Simulation summary

Q: What does r2SCAN+U give for monoclinic Fe2LiKSi4O12 (C2/m)?
A: The formation energy ΔE_cp relative to the most competing phases is 18 meV/atom.